Computed values

With DFT-r2SCAN, we obtain for InPd₃Zr₈ [P4/mmm, #123] a volume-specific absorption cross-section σ_abs/V of a small sphere in H₂O (400–700 nm) of 14 μm²/μm³ and a volume-specific absorption cross-section σ_abs/V of a small sphere in H₂O (700–1350 nm) of 3.9 μm²/μm³.

Calculations on Mg₄O₅Zn [R-3m, #166] (-0.8% isotropic strain within the (0001) plane) with DFT-PBEsol yield a softest optical mode frequency at q = 0 (negative if unstable) of 113.6 1/cm, an isotropic average of the lattice thermal conductivity tensor at room temperature of 14.92 W/(m·K), an in-plane (⊥ c) lattice thermal conductivity at room temperature of 18.38 W/(m·K), a κL along the c axis at room temperature of 8.011 W/(m·K) and a mean phonon thermal conductivity κph at room temperature, excluding phonon-isotope scattering of 15.77 W/(m·K).

Calculations on HfPPt₅ [P4/mmm, #123] with DFT-r2SCAN yield a distance between the nearest platinum and phosphorus atoms of 2.46 Å and a distance between the nearest hafnium and platinum atoms of 2.82 Å.

With DFT-HSE06, we obtain for a silicon monovacancy in Li₃NaO₄Si [I4₁/a, #88] (remark: further charges may be stable) a (+/2+) thermodynamic transition level above the valence band edge of 1.54 eV, a (+/2+) thermodynamic transition level below the conduction band edge of 4.94 eV, a (0/+) thermodynamic transition level above the valence band edge of 1.77 eV, a (0/+) thermodynamic transition level below the conduction band edge of 4.70 eV, a (2−/0) thermodynamic transition level above the valence band edge of 3.20 eV and a (2−/0) thermodynamic transition level below the conduction band edge of 3.27 eV.

Calculations on interstitial Te in InAlTe3 [Cc] with DFT-HSE06 (remark: further charges may be stable) yield a (0/2+) thermodynamic transition level above the valence band edge of 0.25 eV, a (0/2+) thermodynamic transition level below the conduction band edge of 1.36 eV, a (2−/0) thermodynamic transition level above the valence band edge of 1.58 eV and a (2−/0) thermodynamic transition level below the conduction band edge of 0.02 eV.

Calculations on LiTe₂V [P6₃/mmc, #194] with DFT-PBEsol yield a softest optical mode frequency at q = 0 (negative if unstable) of 35.71 1/cm.

With DFT-r2SCAN, we obtain for TiCu2Ga3 [Cmmm] an Im ε_inter at ħω = 0.5 eV of 36, an Im ε_inter at ħω = 0.75 eV of 21, an Im ε_inter at ħω = 1 eV of 22, an Im ε_inter at ħω = 1.25 eV of 24, an Im ε_inter at ħω = 1.5 eV of 18 and an Im ε_inter at ħω = 2 eV of 21.

Calculations on CaMo₂O₈Sr [I-4m2, #119] with DFT-r2SCAN (remark: signs depend on the cell's orientation) yield a piezoelectric strain constant d15 of 2.4 pC/N and a piezoelectric strain constant d31 of -0.5 pC/N.